First-principles data

orthorhombic Sr3MgO4 (No. 38) by diffusion Monte Carlo on cohesion (with LDA's fixed nodes) => DMC cohesive energy 4.99 eV atom⁻¹